Simulation summary

* CsNI in C2/m: r2SCAN+rVV10 shifted to the HSE06 gap refractive index at long wavelengths 1.60, electronic permittivity 2.55, refractive index at 589 nm 1.62, birefringence at long wavelengths 0.058, birefringence at 589 nm 0.060, Abbe number 32
* Fe5O3F7 in C2: r2SCAN+U shifted to the HSE06 gap refractive index at long wavelengths 1.91, electronic permittivity 3.63, refractive index at 589 nm 2.03, birefringence at long wavelengths 0.239, birefringence at 589 nm 0.344, onset of direct absorption at 1 per μm 1.84 eV
* CmSeBr in P2_1/c: r2SCAN+rVV10 shifted to the HSE06 gap refractive index at long wavelengths 2.36, electronic permittivity 5.58, refractive index at 589 nm 2.50, birefringence at long wavelengths 0.157, birefringence at 589 nm 0.205, Abbe number 12
* C2H2F3KO4S in P2_1/c: r2SCAN+rVV10 shifted to the HSE06 gap refractive index at long wavelengths 1.45, electronic permittivity 2.11, refractive index at 589 nm 1.46, birefringence at long wavelengths 0.024, birefringence at 589 nm 0.025, Abbe number 92
* BaPdO3 in P63/mmc: r2SCAN shifted to the HSE06 gap refractive index at long wavelengths 2.32, electronic permittivity 5.40, refractive index at 589 nm 2.44, birefringence at long wavelengths 0.262, birefringence at 589 nm 0.294, Abbe number 15
* Ni3Ti2Te3O16 in Cm: r2SCAN+U shifted to the HSE06 gap refractive index at long wavelengths 2.02, electronic permittivity 4.09, refractive index at 589 nm 2.08, birefringence at long wavelengths 0.112, birefringence at 589 nm 0.116, onset of direct absorption at 1 per μm 3.19 eV
* K2InCl5·H2O in Pnma: r2SCAN shifted to the HSE06 gap refractive index at long wavelengths 1.64, electronic permittivity 2.69, refractive index at 589 nm 1.66, birefringence at long wavelengths 0.031, birefringence at 589 nm 0.032, Abbe number 43
* Cd3Ga2Cl8 in C2/m: r2SCAN+rVV10 shifted to the HSE06 gap refractive index at long wavelengths 1.92, electronic permittivity 3.67, refractive index at 589 nm 1.98, birefringence at long wavelengths 0.013, birefringence at 589 nm 0.017, Abbe number 21
* C14H12O2Se in C2/c: r2SCAN+rVV10 shifted to the HSE06 gap refractive index at long wavelengths 1.82, electronic permittivity 3.33, refractive index at 589 nm 1.87, birefringence at long wavelengths 0.238, birefringence at 589 nm 0.263, Abbe number 26
* La2Se2S in Ibam: r2SCAN+rVV10 shifted to the HSE06 gap refractive index at long wavelengths 2.57, electronic permittivity 6.63, refractive index at 589 nm 2.80, birefringence at long wavelengths 0.053, birefringence at 589 nm 0.063, onset of direct absorption at 1 per μm 2.38 eV
* SrCuCmSe3 in Cmcm: r2SCAN+rVV10 shifted to the HSE06 gap refractive index at long wavelengths 2.63, electronic permittivity 6.94, refractive index at 589 nm 2.88, birefringence at long wavelengths 0.090, birefringence at 589 nm 0.120, onset of direct absorption at 1 per μm 2.61 eV
* K2CoCl2F4 in C2/m: r2SCAN+U shifted to the HSE06 gap refractive index at long wavelengths 1.82, electronic permittivity 3.29, refractive index at 589 nm 1.97, birefringence at long wavelengths 0.378, birefringence at 589 nm 0.611, onset of direct absorption at 1 per μm 2.80 eV
* Ba3B2N4 in P212121: r2SCAN shifted to the HSE06 gap refractive index at long wavelengths 2.04, electronic permittivity 4.17, refractive index at 589 nm 2.12, birefringence at long wavelengths 0.173, birefringence at 589 nm 0.202, Abbe number 19
* C10H10Cl4MnN2 in C2/c: r2SCAN+rVV10 shifted to the HSE06 gap refractive index at long wavelengths 1.87, electronic permittivity 3.49, refractive index at 589 nm 1.96, birefringence at long wavelengths 0.308, birefringence at 589 nm 0.375, onset of direct absorption at 1 per μm 1.97 eV
* Cs4Y3UTe8 in R-3m: r2SCAN+rVV10 shifted to the HSE06 gap refractive index at long wavelengths 2.42, electronic permittivity 5.84, refractive index at 589 nm 2.41, birefringence at long wavelengths 0.146, birefringence at 589 nm 0.019, onset of direct absorption at 1 per μm 1.30 eV
* Rb2CeScS4 in P2/m: r2SCAN+rVV10 shifted to the HSE06 gap refractive index at long wavelengths 2.06, electronic permittivity 4.24, refractive index at 589 nm 2.13, birefringence at long wavelengths 0.109, birefringence at 589 nm 0.138, onset of direct absorption at 1 per μm 2.62 eV
* Ba2UMoO6 in Fm-3m: r2SCAN+U shifted to the HSE06 gap refractive index at long wavelengths 2.25, electronic permittivity 5.05, refractive index at 589 nm 2.40, onset of direct absorption at 1 per μm 2.53 eV, theoretical onset above band gap 0.45 eV, onset of direct absorption at 10 per μm 2.97 eV
* Ag3InGa2Se6 in I-4: r2SCAN+rVV10 shifted to the HSE06 gap refractive index at long wavelengths 2.71, electronic permittivity 7.33, refractive index at 589 nm 2.95, birefringence at long wavelengths 0.028, birefringence at 589 nm 0.126, onset of direct absorption at 1 per μm 1.40 eV
* BaAlNpO6 in P312: r2SCAN shifted to the HSE06 gap + spin-orbit coupling refractive index at long wavelengths 2.00, electronic permittivity 4.01, refractive index at 589 nm 2.09, birefringence at long wavelengths 0.123, birefringence at 589 nm 0.151, onset of direct absorption at 1 per μm 2.67 eV
* NaLi2PuCl6 in R3: r2SCAN shifted to the HSE06 gap refractive index at long wavelengths 1.65, electronic permittivity 2.73, refractive index at 589 nm 1.67, birefringence at long wavelengths 0.014, birefringence at 589 nm 0.015, Abbe number 54
* CsBePO4 in Pnma: r2SCAN shifted to the HSE06 gap refractive index at long wavelengths 1.61, electronic permittivity 2.60, refractive index at 589 nm 1.62, birefringence at long wavelengths 0.009, birefringence at 589 nm 0.009, Abbe number 82
* Pr2O2(CO3) in Cmcm: r2SCAN shifted to the HSE06 gap refractive index at long wavelengths 1.86, electronic permittivity 3.46, refractive index at 589 nm 1.89, birefringence at long wavelengths 0.085, birefringence at 589 nm 0.090, Abbe number 47
* Bi2NiHfO6 in P21/c: r2SCAN+U shifted to the HSE06 gap refractive index at long wavelengths 2.40, electronic permittivity 5.75, refractive index at 589 nm 2.49, birefringence at long wavelengths 0.044, birefringence at 589 nm 0.048, Abbe number 20
* Co5RhO8 in R-3m: r2SCAN+U shifted to the HSE06 gap refractive index at long wavelengths 2.40, electronic permittivity 5.78, refractive index at 589 nm 2.54, birefringence at long wavelengths 0.054, birefringence at 589 nm 0.068, Abbe number 13
* SrIn2P2 in R-3m: r2SCAN+rVV10 shifted to the HSE06 gap refractive index at long wavelengths 3.16, electronic permittivity 9.97, refractive index at 589 nm 3.69, birefringence at long wavelengths 0.181, birefringence at 589 nm 0.166, onset of direct absorption at 1 per μm 1.22 eV
* Ni2FeGeO6 in P1: r2SCAN+U shifted to the HSE06 gap refractive index at long wavelengths 2.44, electronic permittivity 5.94, refractive index at 589 nm 3.02, birefringence at long wavelengths 0.433, birefringence at 589 nm 1.127, onset of direct absorption at 1 per μm 2.11 eV
* NaYCd2O4 in I4/mmm: r2SCAN shifted to the HSE06 gap refractive index at long wavelengths 2.04, electronic permittivity 4.16, refractive index at 589 nm 2.11, birefringence at long wavelengths 0.022, birefringence at 589 nm 0.029, onset of direct absorption at 1 per μm 2.95 eV
* Cs2Hg3S4 in Ibam: r2SCAN+rVV10 shifted to the HSE06 gap refractive index at long wavelengths 2.29, electronic permittivity 5.22, refractive index at 589 nm 2.42, birefringence at long wavelengths 0.132, birefringence at 589 nm 0.141, Abbe number 12
* NaSrHfSbO6 in F-43m: r2SCAN shifted to the HSE06 gap refractive index at long wavelengths 1.87, electronic permittivity 3.49, refractive index at 589 nm 1.90, Abbe number 47, onset of direct absorption at 1 per μm 6.40 eV, theoretical onset above band gap 0.94 eV
* Rb2SrPaSe4 in P2/m: r2SCAN+rVV10 shifted to the HSE06 gap refractive index at long wavelengths 2.09, electronic permittivity 4.37, refractive index at 589 nm 2.18, birefringence at long wavelengths 0.104, birefringence at 589 nm 0.131, onset of direct absorption at 1 per μm 2.64 eV
* Na5SrNbP4 in Cc: r2SCAN shifted to the HSE06 gap refractive index at long wavelengths 2.58, electronic permittivity 6.66, refractive index at 589 nm 3.28, birefringence at long wavelengths 0.078, birefringence at 589 nm 0.210, onset of direct absorption at 1 per μm 2.12 eV
* InPSe2S2 in C2: r2SCAN+rVV10 shifted to the HSE06 gap refractive index at long wavelengths 2.48, electronic permittivity 6.15, refractive index at 589 nm 2.65, birefringence at long wavelengths 0.099, birefringence at 589 nm 0.092, Abbe number 11